DFT results

With HSE06 with spin–orbit coupling, we obtain for BiInS2 in R-3m, #166 an intrinsic a-axis conductivity per unit relaxation time (σ_a/τ) at T = 300 K of 450 ×10¹⁸ per Ω m s, an intrinsic a-axis conductivity per unit relaxation time (σ_a/τ) at T = 600 K of 450 ×10¹⁸ per Ω m s and an intrinsic a-axis conductivity per unit relaxation time (σ_a/τ) at T = 900 K of 450 ×10¹⁸ per Ω m s.
Calculations on α-SnS in Pnma with r2SCAN with spin–orbit coupling (remark: The undoped crystal's own electrons and holes change the coefficient by 10 μV/K or more up to 10¹⁸ per cm³ at 600 K and up to 10¹⁹ at 900 K, and the second set's often at heavier doping and lower temperature too. Those values hang on the gap, and on giving electrons and holes the same relaxation time. r2SCAN usually makes a gap too narrow. HSE06 gives these bands a gap of 0.66 eV) yield an electrical conductivity per relaxation time σ/τ of the undoped material at 300 K of 0.00019 ×10¹⁸ per Ω m s, an electrical conductivity per relaxation time σ/τ of the undoped material at 600 K of 0.048 ×10¹⁸ per Ω m s and an electrical conductivity per relaxation time σ/τ of the undoped material at 900 K of 0.39 ×10¹⁸ per Ω m s.
With HSE06 with spin–orbit coupling, we obtain for Cu2WTe4 in I-42m, #121 an intrinsic a-axis conductivity per unit relaxation time (σ_a/τ) at T = 600 K of 0.00074 ×10¹⁸ per Ω m s, an intrinsic a-axis conductivity per unit relaxation time (σ_a/τ) at T = 900 K of 0.034 ×10¹⁸ per Ω m s, an undoped conductivity σ along lattice vector c divided by scattering time τ at 600 K of 0.00038 ×10¹⁸ per Ω m s and an undoped conductivity σ along lattice vector c divided by scattering time τ at 900 K of 0.014 ×10¹⁸ per Ω m s.
With r2SCAN with spin–orbit coupling, we obtain for AgAlSnTe4 in I-4, #82 (remark: The undoped crystal's own electrons and holes change the coefficient by 10 μV/K or more up to 10¹⁹ per cm³ at 900 K, and the second set's often at heavier doping and lower temperature too. Those values hang on the gap, and on giving electrons and holes the same relaxation time. r2SCAN usually makes a gap too narrow. HSE06 gives these bands a gap of 0.96 eV) an electrical conductivity per relaxation time σ/τ of the undoped material at 300 K of 1e-05 ×10¹⁸ per Ω m s, an electrical conductivity per relaxation time σ/τ of the undoped material at 600 K of 0.0079 ×10¹⁸ per Ω m s and an electrical conductivity per relaxation time σ/τ of the undoped material at 900 K of 0.10 ×10¹⁸ per Ω m s.
Calculations on ZnP2 in Pna2_1, #33 with r2SCAN with spin–orbit coupling yield an intrinsic a-axis conductivity per unit relaxation time (σ_a/τ) at T = 900 K of 0.00051 ×10¹⁸ per Ω m s, a ratio of b-axis electrical conductivity to relaxation time at 900 K without doping of 0.00053 ×10¹⁸ per Ω m s and an undoped conductivity σ along lattice vector c divided by scattering time τ at 900 K of 0.00064 ×10¹⁸ per Ω m s.
With HSE06 with spin–orbit coupling, we obtain for PdV2O6 in C2/c, #15 an electrical conductivity per relaxation time σ/τ of the undoped material at 900 K of 2.5e-05 ×10¹⁸ per Ω m s.
With r2SCAN with spin–orbit coupling, we obtain for MgTa2N4 in Cmcm, #63 (remark: The undoped crystal's own electrons and holes change the coefficient by 10 μV/K or more up to 10¹⁸ per cm³ at 900 K, and the second set's often at heavier doping and lower temperature too. Those values hang on the gap, and on giving electrons and holes the same relaxation time. r2SCAN usually makes a gap too narrow. HSE06 gives these bands a gap of 1.29 eV) an electrical conductivity per relaxation time σ/τ of the undoped material at 600 K of 0.0021 ×10¹⁸ per Ω m s and an electrical conductivity per relaxation time σ/τ of the undoped material at 900 K of 0.048 ×10¹⁸ per Ω m s.
Calculations on Zr2FePdSb2 in I-42d with r2SCAN with spin–orbit coupling (remark: The undoped crystal's own electrons and holes change the coefficient by 10 μV/K or more up to 10¹⁸ per cm³ at 600 K and up to 10¹⁹ at 900 K, and the second set's often at heavier doping and lower temperature too. Those values, of which some even have their sign reversed, hang on the gap, and on giving electrons and holes the same relaxation time. HSE06 gives these bands a gap of 1.12 eV) yield an electrical conductivity per relaxation time σ/τ of the undoped material at 600 K of 0.0034 ×10¹⁸ per Ω m s and an electrical conductivity per relaxation time σ/τ of the undoped material at 900 K of 0.096 ×10¹⁸ per Ω m s.